First-principles data

At the LDA level, Co2NiCu3 in P3m1 (remark: another spin order may be lower) shows a total spin moment per formula unit of 3.48 μB. At the rev-vdW-DF2 level, MnPSe3 in R-3 (remark: not the ground state) shows a magnetic moment per formula unit of 4.53 μB. According to r2SCAN, Ba3(BO3)(PO4) in P63mc has a net moment of 0.00 μB/formula unit. At the r2SCAN level, Ti4NbC4 in I4/m shows a total magnetization of 0.00 μB per formula unit. According to r2SCAN+U, Ce4CI2BrCl2 in C2/m has a net magnetic moment of 0.00 μB/formula unit. According to r2SCAN, TiMn3Au8 in Immm (remark: another spin order may be lower) has a total magnetic moment of 12.89 μB per formula unit. At the r2SCAN level, Ba2MgMoO6 in Fm-3m shows a total magnetization per formula unit of 0.00 Bohr magnetons. At the r2SCAN+rVV10 level, CsHg2Br5 in P21/m shows a magnetic moment per formula unit of 0.00 μB. According to r2SCAN, Hf4CrFeAl6 in P-3m1 has a net moment per formula unit of 0.90 μB. According to r2SCAN+rVV10, Sn7TeI12 in R-3 has a total spin moment per formula unit of 0.00 μB. At the PBE+U level, K2LiFe3F12 in C2/m (remark: another spin order may be lower) shows a total magnetization per formula unit of 5.00 Bohr magnetons. At the r2SCAN level, Ni3SnP6 in Pmma shows a net magnetic moment of 0.00 μB/formula unit. According to HISS, TbMnSb2 in P4/nmm (remark: another spin order may be lower) has a total spin moment per formula unit of 6.56 μB. At the r2SCAN level, V3Rh2Pt in P4/mmm shows a total spin moment per formula unit of 0.00 μB. According to vdW-DF2, Ti5Ge3 in P63/mcm has a magnetic moment of 0.00 μB per formula unit. According to r2SCAN, Sr2AuP in R-3m has a magnetic moment of 0.00 μB/formula unit.